{"formula": "monoclinic Ba6Te2Se3S", "sg": "C2/m, monoclinic", "xc": "r2SCAN+rVV10", "isochoric heat capacity (50 K) [J/(mol K)]": 167, "isochoric heat capacity (100 K) [J/(mol K)]": 252, "isochoric heat capacity (200 K) [J/(mol K)]": 287, "isochoric heat capacity (298 K) [J/(mol K)]": 293, "isochoric heat capacity (600 K) [J/(mol K)]": 298, "isochoric heat capacity (1000 K) [J/(mol K)]": 299}
{"formula": "triclinic Ti(IO3)4 (titanium iodate)", "sg": "P-1, triclinic", "xc": "r2SCAN+rVV10", "isochoric heat capacity (50 K) [J/(mol K)]": 76, "isochoric heat capacity (100 K) [J/(mol K)]": 160, "isochoric heat capacity (200 K) [J/(mol K)]": 265, "isochoric heat capacity (298 K) [J/(mol K)]": 323, "isochoric heat capacity (600 K) [J/(mol K)]": 391, "isochoric heat capacity (1000 K) [J/(mol K)]": 411}